Simulation summary

amorphous La0.8Ti0.2O1.6 on InGaAs2 / dielectric-dependent PBE0 (remark: a learned potential made the glass; this method failed its lab check) / theoretical dielectric film band gap (Eg) 5.454 eV
GaN–a-Lu0.9Ti0.1O1.55 interface / dielectric-dependent PBE0 (remark: a learned potential made the glass) / theoretical dielectric film band gap (Eg) 5.67 eV
amorphous La0.9Si0.1O1.55 on Si3Ge / dielectric-dependent PBE0 (remark: a learned potential made the glass; this method failed its lab check) / theoretical dielectric film band gap (Eg) 5.441 eV
InGaSb2–a-P2O5 interface / dielectric-dependent PBE0 (remark: a learned potential made the glass; this method failed its lab check) / theoretical dielectric film band gap (Eg) 8.908 eV